Simulation summary

Calculations on LuNiAs (P63/mmc) with PBEsol+U yield a volume of the unit cell (6 atoms) of 101.0 Å³.
Calculations on AlB$_5$N$_6$ (No. 189) with PBE+D3(BJ) yield a unit cell volume (Z = 1) of 116.3 Å³.
With r2SCAN, we obtain for Mg4NiS5 (R-3m) a cell volume V (hexagonal axes) of 507.9 Å³ and a number of formula units Z of 3.
Calculations on D022 VPt$_3$ (No. 139) with PBE0 yield a cell volume V of 118.9 Å³ and a number of formula units Z of 2.
Calculations on YFeSi2 (C2/m) with r2SCAN yield a unit-cell volume of 129.7 Å³ and a number of formula units Z of 2.
With MACE-MPA-0 (machine-learned potential), we obtain for InAl$_2$AsSb$_2$ (No. 119) a volume of the conventional unit cell (Z = 2) of 351.1 Å³.
Calculations on HgZn$_2$S$_2$Se (No. 44) with PBEsol yield a volume of the unit cell of 265.4 Å³, a number of formula units Z of 2 and a volume per atom of 22.12 Å³.
With PET-OMat-S (machine-learned potential), we obtain for Sc2PtAg (P4/mmm) a cell volume of 77.10 Å³ and a number of atoms in the cell of 4.
With rev-vdW-DF2, we obtain for TaW$_2$C$_3$ (No. 6) a volume of the unit cell (Z = 1) of 64.68 Å³ and a volume per atom of 10.78 Å³.
With MACE-MPA-0 (machine-learned potential), we obtain for RuPt (No. 123) a unit cell volume (2 atoms) of 29.27 Å³ and a volume per atom of 14.63 Å³.
With r2SCAN, we obtain for HfTiSn (No. 194) a volume of the unit cell of 120.0 Å³, a number of formula units Z of 2 and a volume per atom of 20.00 Å³.
With PBEsol, we obtain for SnSiC$_2$ (No. 160) a unit-cell volume (hexagonal axes) of 156.6 Å³ and a number of atoms in the cell of 12.
Calculations on InGaN$_2$ (No. 156) with vdW-DF2 yield a cell volume (4 atoms) of 60.45 Å³.
With PBE, we obtain for zinc-blende CuCl (F-43m) a volume of the unit cell of 161.0 Å³, a number of atoms in the cell of 8 and a volume per atom of 20.13 Å³.
With r²SCAN+rVV10, we obtain for Pb$_7$HTe$_7$ (No. 1) a conventional cell volume (15 atoms) of 488.6 Å³.
With PBEsol, we obtain for Ag$_2$CuAsS$_4$ (No. 121) a cell volume V (Z = 2) of 325.1 Å³ and a volume per atom of 20.32 Å³.
With PBE, we obtain for RuFe$_2$ (No. 69) a unit-cell volume (12 atoms) of 153.4 Å³.
With r2SCAN, we obtain for Cs$_3$NbO$_4$ (No. 44) a unit-cell volume of 418.5 Å³ and a number of formula units Z of 2.
Calculations on WC-type tantalum monocarbide with LDA yield a volume of the conventional unit cell (2 atoms) of 22.21 Å³.
With PBE, we obtain for RbTlO (No. 12) a unit cell volume (Z = 4) of 326.6 Å³.
With r²SCAN+rVV10, we obtain for Cs2PbBr6 (P21/c) a cell volume V of 700.7 Å³ and a number of atoms in the cell of 18.
Calculations on VMo5Ni2 (P-4m2) with r2SCAN yield a unit cell volume (Z = 1) of 112.3 Å³.
With r²SCAN+D3(BJ), we obtain for HfZr$_3$Se$_6$Te$_2$ (No. 156) a unit-cell volume (12 atoms) of 321.3 Å³ and a volume per atom of 26.78 Å³.
Calculations on KY$_2$NbO$_6$ (No. 12) with r2SCAN yield a volume of the unit cell (40 atoms) of 557.2 Å³.
Calculations on 2H-zinc sulphide with PET-OMAD-S+D3(BJ) (machine-learned potential) yield a cell volume V (Z = 2) of 74.74 Å³.
Calculations on KZrNO5 (C2/c) with r2SCAN yield a unit cell volume (Z = 4) of 397.4 Å³ and a volume per atom of 12.42 Å³.
With Stillinger-Weber (force field), we obtain for Zn6TeSe5 (C2) a unit cell volume (24 atoms) of 545.6 Å³ and a volume per atom of 22.73 Å³.
With MACE-MPA-0 (machine-learned potential), we obtain for L10 PtPd (No. 123) a cell volume (Z = 1) of 30.88 Å³ and a volume per atom of 15.44 Å³.
Calculations on Hf$_2$PtPd (No. 38) with r²SCAN+SOC yield a cell volume V of 148.1 Å³, a number of atoms in the cell of 8 and a volume per atom of 18.51 Å³.
With r²SCAN+D3(BJ), we obtain for In3GaTeSe3 (Pm) a unit cell volume of 238.0 Å³ and a number of formula units Z of 1.
With r2SCAN, we obtain for Ti3Ru2Ga (P4/mmm) a conventional cell volume of 88.58 Å³, a number of formula units Z of 1 and a volume per atom of 14.76 Å³.
With r2SCAN, we obtain for Mg$_2$ZnHg$_3$Se$_3$Te$_3$ (No. 8) a unit-cell volume (Z = 2) of 726.1 Å³.